Simulation summary

orthorhombic AgRbSe2Zn (Cmme) / HSE06 hybrid DFT / cell volume (20 atoms) 578.8 Å³